Computed values

Q: What does DFT-r2SCAN give for BaCaSn4 in F-43m?
A: The nearest neighbours (Sn–Sn) is 3.12 Å, the nearest neighbours (Ba–Sn) is 3.73 Å and the nearest neighbours (Ca–Sn) is 3.75 Å.

Q: What does r2SCAN+rVV10 give for Cs3RbK2As2 in P3m1?
A: The nearest neighbours (K–As) is 3.39 Å, the nearest neighbours (Rb–As) is 3.70 Å, the nearest neighbours (Cs–As) is 3.71 Å, the nearest neighbours (Cs–Rb) is 3.74 Å and the nearest neighbours (Cs–Cs) is 3.75 Å.

Q: What does DFT-r2SCAN give for Gd(SeO4)Cl in C2/m?
A: The nearest neighbours (Se–O) is 1.62 Å, the nearest neighbours (Gd–O) is 2.34 Å and the nearest neighbours (Gd–Cl) is 2.71 Å.

Task: estimate the DFT-r2SCAN result for ScTaCr4 in F-43m.
Answer: nearest neighbours (Cr–Cr) 2.46 Å, nearest neighbours (Sc–Cr) 2.89 Å and nearest neighbours (Ta–Cr) 2.89 Å

Task: estimate the DFT-r2SCAN result for YSc3Cu8 in P3m1.
Answer: nearest neighbours (Cu–Cu) 2.49 Å, nearest neighbours (Sc–Cu) 2.80 Å and nearest neighbours (Y–Cu) 2.97 Å

Task: estimate the DFT-r2SCAN result for ZrPtAgIn in F-43m.
Answer: nearest neighbours (Pt–In) 2.89 Å, nearest neighbours (Zr–Ag) 2.89 Å and nearest neighbours (Zr–Pt) 2.89 Å

Task: estimate the DFT-r2SCAN result for Sc$_{5}$Co$_{2}$PtIn$_{2}$ in P4/mbm, No. 127.
Answer: nearest neighbours (Sc–Co) 2.52 Å, nearest neighbours (Sc–Pt) 2.82 Å and nearest neighbours (Co–In) 2.98 Å

Q: What does r2SCAN+rVV10 give for C$_{18}$H$_{32}$N$_{8}$O$_{2}$ in P$\bar{1}$, No. 2?
A: The nearest neighbours (H–N) is 1.05 Å, the nearest neighbours (C–H) is 1.09 Å, the nearest neighbours (C–O) is 1.22 Å, the nearest neighbours (N–N) is 1.33 Å and the nearest neighbours (C–N) is 1.34 Å.

Task: estimate the r2SCAN+rVV10 result for In$_{2}$ThSnTe$_{4}$ in P2/m, No. 10.
Answer: nearest neighbours (Th–Te) 3.11 Å, nearest neighbours (Sn–Te) 3.19 Å and nearest neighbours (In–Te) 3.33 Å

Q: What does r2SCAN+rVV10 give for CsRb2AlBi2 in #72?
A: The nearest neighbours (Al–Bi) is 2.84 Å, the nearest neighbours (Rb–Bi) is 3.62 Å and the nearest neighbours (Cs–Cs) is 3.73 Å.

Task: estimate the DFT-r2SCAN result for Sc$_{6}$FeP$_{2}$ in Pmc2$_{1}$, No. 26.
Answer: nearest neighbours (Sc–Fe) 2.59 Å and nearest neighbours (Sc–P) 2.74 Å

Task: estimate the DFT-r2SCAN result for Y4Zn2In5 in P2/m.
Answer: nearest neighbours (Zn–Zn) 2.56 Å, nearest neighbours (Zn–In) 2.86 Å, nearest neighbours (Y–Zn) 3.03 Å and nearest neighbours (In–In) 3.04 Å